* La3IrIn3Ge2 (space group P-62m): r2SCAN interband ε2 (0.5 eV) 11, interband ε2 (0.75 eV) 7.5, interband ε2 (1 eV) 16, interband ε2 (1.25 eV) 22, interband ε2 (1.5 eV) 32, interband ε2 (2 eV) 22
* NiPd2Ge4 (space group R-3m): r2SCAN interband ε2 (3 eV) 14, interband ε2 (5 eV) 8.7